Computed values

Formula & Space group & Theory & Result \\
\hline
Fe$_{5}$Si & P4/mmm & r²SCAN & iron 3d occupation number per atom 6.8; Fe 3d-band center vs. E$_{F}$ (occupied states) -2.61 eV; silicon 3p occupation number per atom 3.1; Si 3p-band center vs. E$_{F}$ (occupied states) -4.99 eV \\
double perovskite NbLuBa$_{2}$O$_{6}$ & - & r²SCAN & niobium 4d occupation number per atom 2.6; mean energy of the filled niobium 4d states measured from the valence band edge -3.33 eV; oxygen 2p occupation number per atom 5.1; mean energy of the filled oxygen 2p states measured from the valence band edge -1.80 eV \\
C$_{6}$H$_{10}$Br$_{2}$Cl$_{2}$CuN$_{8}$ & P2$_{1}$/c & r2SCAN+rVV10 & copper 3d occupation number per atom 9.4; mean energy of the filled copper 3d states measured from the valence band edge -2.58 eV; carbon 2p occupation number per atom 2.6; mean energy of the filled carbon 2p states measured from the valence band edge -6.33 eV; nitrogen 2p occupation number per atom 2.7; mean energy of the filled nitrogen 2p states measured from the valence band edge -5.19 eV \\
InLaSr$_{2}$Se$_{4}$ & P2/m & r2SCAN+rVV10 & selenium 4p occupation number per atom 5.0; mean energy of the filled selenium 4p states measured from the valence band edge -3.12 eV \\
NbTaMgBa$_{3}$O$_{9}$ & P3m1 & r²SCAN & barium 5p occupation number per atom 5.9; mean energy of the filled barium 5p states measured from the valence band edge -10.29 eV; tantalum 5d occupation number per atom 2.4; mean energy of the filled tantalum 5d states measured from the valence band edge -3.20 eV; niobium 4d occupation number per atom 2.6; mean energy of the filled niobium 4d states measured from the valence band edge -3.30 eV \\
SnSc$_{2}$N & R$\bar{3}$m & r²SCAN & scandium 3d occupation number per atom 1.7; Sc 3d-band center vs. E$_{F}$ (occupied states) -2.68 eV; tin 5s occupation number per atom 1.5; Sn 5s-band center vs. E$_{F}$ (occupied states) -7.54 eV; tin 5p occupation number per atom 2.9; Sn 5p-band center vs. E$_{F}$ (occupied states) -2.96 eV \\
BaAu4Sn12 & Im-3 & r²SCAN & barium 5p occupation number per atom 6.0; Ba 5p-band center vs. E$_{F}$ (occupied states) -14.05 eV; gold 5d occupation number per atom 9.5; Au 5d-band center vs. E$_{F}$ (occupied states) -5.32 eV; tin 5s occupation number per atom 1.6; Sn 5s-band center vs. E$_{F}$ (occupied states) -7.07 eV \\
tetragonal PrPdIn$_{2}$ & I4mm & r²SCAN & praseodymium 5d occupation number per atom 2.2; Pr 5d-band center vs. E$_{F}$ (occupied states) -2.12 eV; palladium 4d occupation number per atom 9.3; Pd 4d-band center vs. E$_{F}$ (occupied states) -3.08 eV; indium 5s occupation number per atom 1.1; In 5s-band center vs. E$_{F}$ (occupied states) -5.64 eV \\
RuGdB$_{2}$ & Pnma & r²SCAN & boron 2p occupation number per atom 2.4; B 2p-band center vs. E$_{F}$ (occupied states) -3.83 eV \\
C$_{7}$H$_{13}$Br$_{3}$OTe & P$\bar{1}$ & r2SCAN+rVV10 & tellurium 5s occupation number per atom 1.8; mean energy of the filled tellurium 5s states measured from the valence band edge -10.49 eV; tellurium 5p occupation number per atom 2.8; mean energy of the filled tellurium 5p states measured from the valence band edge -3.25 eV; bromine 4p occupation number per atom 5.3; mean energy of the filled bromine 4p states measured from the valence band edge -1.39 eV \\
SnAuMg$_{2}$Sr & I4mm & r²SCAN & gold 5d occupation number per atom 9.8; Au 5d-band center vs. E$_{F}$ (occupied states) -4.76 eV; tin 5s occupation number per atom 1.7; Sn 5s-band center vs. E$_{F}$ (occupied states) -7.18 eV; tin 5p occupation number per atom 4.2; Sn 5p-band center vs. E$_{F}$ (occupied states) -1.78 eV \\
CsRh2As2 & I4/mmm & r²SCAN & cesium 5p occupation number per atom 5.9; Cs 5p-band center vs. E$_{F}$ (occupied states) -10.09 eV; rhodium 4d occupation number per atom 8.2; Rh 4d-band center vs. E$_{F}$ (occupied states) -3.46 eV; arsenic 4s occupation number per atom 1.7; As 4s-band center vs. E$_{F}$ (occupied states) -11.94 eV \\
RhNbAs & Pnma & r²SCAN & arsenic 4p occupation number per atom 3.5; As 4p-band center vs. E$_{F}$ (occupied states) -5.48 eV \\
BiDyK$_{2}$Te$_{4}$ & P2/m & r2SCAN+rVV10 & tellurium 5s occupation number per atom 1.8; mean energy of the filled tellurium 5s states measured from the valence band edge -9.88 eV; tellurium 5p occupation number per atom 4.8; mean energy of the filled tellurium 5p states measured from the valence band edge -1.39 eV \\
Y2Rh12Si7 & P-3 & r²SCAN & yttrium 4d occupation number per atom 2.0; Y 4d-band center vs. E$_{F}$ (occupied states) -2.87 eV; rhodium 4d occupation number per atom 8.4; Rh 4d-band center vs. E$_{F}$ (occupied states) -2.94 eV; silicon 3p occupation number per atom 2.7; Si 3p-band center vs. E$_{F}$ (occupied states) -4.16 eV \\
RbCuSb$_{2}$Se$_{4}$·H$_{2}$O & Pnma & r²SCAN & antimony 5p occupation number per atom 2.2; mean energy of the filled antimony 5p states measured from the valence band edge -3.73 eV; oxygen 2p occupation number per atom 5.0; mean energy of the filled oxygen 2p states measured from the valence band edge -6.55 eV; hydrogen 1s occupation number per atom 0.4; mean energy of the filled hydrogen 1s states measured from the valence band edge -9.28 eV \\
Pd5Si & C2/m & r²SCAN & palladium 4d occupation number per atom 9.3; Pd 4d-band center vs. E$_{F}$ (occupied states) -2.82 eV; silicon 3p occupation number per atom 2.5; Si 3p-band center vs. E$_{F}$ (occupied states) -4.57 eV \\
Th2Ni4ZnSi3 & P-4m2 & r²SCAN & thorium 6d occupation number per atom 3.1; Th 6d-band center vs. E$_{F}$ (occupied states) -2.89 eV; thorium 5f occupation number per atom 0.6; Th 5f-band center vs. E$_{F}$ (occupied states) -1.94 eV; nickel 3d occupation number per atom 8.9; Ni 3d-band center vs. E$_{F}$ (occupied states) -2.20 eV \\
Na3DyY2S6 & C2/m & r²SCAN & dysprosium 5d occupation number per atom 1.8; yttrium 4d occupation number per atom 1.7; sulfur 3p occupation number per atom 4.9; mean energy of the filled sulfur 3p states measured from the valence band edge -1.52 eV \\
Rh$_{5}$MoNb$_{4}$ & Pmmm & r²SCAN & niobium 4d occupation number per atom 4.1; Nb 4d-band center vs. E$_{F}$ (occupied states) -2.51 eV; molybdenum 4d occupation number per atom 5.1; Mo 4d-band center vs. E$_{F}$ (occupied states) -2.60 eV; rhodium 4d occupation number per atom 8.2; Rh 4d-band center vs. E$_{F}$ (occupied states) -3.01 eV \\
OsCdBr$_{6}$ & C2/m & r2SCAN+rVV10 & cadmium 4d occupation number per atom 10; mean energy of the filled cadmium 4d states measured from the valence band edge -8.12 eV; osmium 5d occupation number per atom 6.3; mean energy of the filled osmium 5d states measured from the valence band edge -2.95 eV; bromine 4p occupation number per atom 5.3; mean energy of the filled bromine 4p states measured from the valence band edge -2.57 eV \\
ZrNiRu2B & P4/mmm & r²SCAN & boron 2p occupation number per atom 2.6; B 2p-band center vs. E$_{F}$ (occupied states) -4.70 eV \\
CdAuYb & Pnma & r²SCAN & cadmium 4d occupation number per atom 9.9; Cd 4d-band center vs. E$_{F}$ (occupied states) -9.24 eV \\
CuZn6Ga2 & Immm & r²SCAN & copper 3d occupation number per atom 9.8; Cu 3d-band center vs. E$_{F}$ (occupied states) -3.46 eV; zinc 3d occupation number per atom 10; Zn 3d-band center vs. E$_{F}$ (occupied states) -7.47 eV; gallium 4s occupation number per atom 1.6; Ga 4s-band center vs. E$_{F}$ (occupied states) -6.67 eV \\